6H-perovskite Ba3CeRu2O9 was studied in r²SCAN, where its energy above the convex hull equals 0.0 meV/atom, its cohesive energy of the solid equals 5.74 eV per atom and its volumetric mass density equals 6.74 g cm⁻³. Cs2AgSrF6 in I4/mmm, no. 139 was studied in r²SCAN, where its energy above the convex hull equals 57 meV/atom, its cohesive energy of the solid equals 3.97 eV per atom and its volumetric mass density equals 4.89 g cm⁻³. Within r²SCAN, Sc2S3 in R-3c, no. 167 is found to have an energy above the convex hull of 37 meV/atom, a cohesive energy of the solid of 5.54 eV per atom and a volumetric mass density of 2.92 g cm⁻³. Experiment gives Sc2S3 (Fddd) a cohesive energy of 5.71 eV per atom (heats of formation) and a density of 2.897 g/cm³ (pycnometry). Within r2SCAN+U, LiNi2O4 in Imma, no. 74 is found to have an energy above the convex hull of 0.0 meV/atom and a volumetric mass density of 4.84 g cm⁻³. Within r2SCAN+rVV10, Ca2BrCl3 in C2/m, no. 12 is found to have an energy above the convex hull of 23 meV/atom, a cohesive energy of the solid of 4.30 eV per atom and a volumetric mass density of 2.61 g cm⁻³. Rb2ZnMnCl6 in Fm-3m, no. 225 was studied in r2SCAN+U+rVV10, where its energy above the convex hull equals 15 meV/atom and its volumetric mass density equals 3.42 g cm⁻³. Within r2SCAN+rVV10, C10H8N2Se in P-1 is found to have an energy above the convex hull of 255 meV/atom, a cohesive energy of the solid of 5.07 eV per atom and a volumetric mass density of 1.81 g cm⁻³. CuSeO4 in C2/c, no. 15 was studied in r²SCAN, where its energy above the convex hull equals 7 meV/atom, its cohesive energy of the solid equals 3.65 eV per atom and its volumetric mass density equals 4.00 g cm⁻³. Within r2SCAN+rVV10, Y2Se3 in Fddd, no. 70 is found to have an energy above the convex hull of 0.0 meV/atom, a cohesive energy of the solid of 5.55 eV per atom and a volumetric mass density of 4.82 g cm⁻³. In the lab, Y2Se3 (Fddd) shows a density of 5.13 g/cm³. Rb2Cu2MnCl6 in C2/m, no. 12 was studied in r2SCAN+U+rVV10, where its energy above the convex hull equals 42 meV/atom and its volumetric mass density equals 3.41 g cm⁻³. TlIn2PuI6 in R3, no. 146 was studied in r2SCAN+U, where its energy above the convex hull equals 28 meV/atom and its volumetric mass density equals 5.01 g cm⁻³. Within r2SCAN+rVV10, CsKSrI4 in I4mm, no. 107 is found to have an energy above the convex hull of 100 meV/atom, a cohesive energy of the solid of 3.10 eV per atom, a volumetric mass density of 3.48 g cm⁻³ and a SOC-corrected formation energy of -1.733 eV per atom. Within r2SCAN+rVV10, CsAgBr2 in P4/nmm is found to have an energy above the convex hull of 0.0 meV/atom, a cohesive energy of the solid of 2.98 eV per atom and a volumetric mass density of 4.80 g cm⁻³. Within r2SCAN+U, SrFe2F6 in C2/m, no. 12 is found to have an energy above the convex hull of 49 meV/atom and a volumetric mass density of 3.75 g cm⁻³. Cs3DyEr2Te6 in C2/m, no. 12 was studied in r2SCAN+rVV10 (remark: 4f levels left out), where its energy above the convex hull equals 0.0 meV/atom, its volumetric mass density equals 6.01 g cm⁻³ and its SOC-corrected formation energy equals -1.634 eV per atom. NaLa2NpO6 in P2_1/c, no. 14 was studied in r2SCAN+U, where its energy above the convex hull equals 63 meV/atom and its volumetric mass density equals 6.70 g cm⁻³.